Simulation summary

Task: estimate the HISS result for the indium nickel gallium fluoride InNiGaF6 (#149).
Answer: total magnetic moment 2.00 μB per formula unit

Task: estimate the r²SCAN result for YIr3 (P63/mmc).
Answer: total magnetic moment 0.00 μB/formula unit

Task: estimate the r²SCAN+U+rVV10 result for Rb2CuBrCl3 (Aea2).
Answer: magnetic moment per formula unit 1.00 μB

Q: What does r²SCAN give for the potassium erbium copper selenide KEr2CuSe4 (#63) (remark: 4f moments left out)?
A: The total spin moment is 0.00 μB/formula unit.

Task: estimate the GGA-PBE result for the manganese nickel phosphide MnNiP (#189) (remark: other calculations of this phase find no net moment).
Answer: magnetic moment per formula unit 2.38 μB

Q: What does r²SCAN give for the lanthanum scandium silicide LaSc3Si3 (#2) (remark: the magnetic order is undecided)?
A: The magnetic moment is 0.22 μB per formula unit.

Task: estimate the r²SCAN+U result for Sr2BiCoO6 (P21/c).
Answer: magnetic moment 0.00 μB per formula unit

Q: What does GGA-PBE give for Fe3Co2Ni (P4/mmm)?
A: The total magnetic moment is 12.62 μB per formula unit.

Q: What does HSE give for intermetallic Mn5Mo2 (#139) (remark: another spin order may be lower)?
A: The total magnetic moment per formula unit is 20.76 μB.

Q: What does r²SCAN+U give for MnSiF6 (R-3)?
A: The magnetic moment is 0.00 μB per formula unit.

Task: estimate the r²SCAN+U result for O3-NaFeO2.
Answer: total spin moment per formula unit 0.00 μB

Task: estimate the r²SCAN result for the gadolinium hafnium fluoride GdHfF7 (#4).
Answer: net moment 0.00 μB/formula unit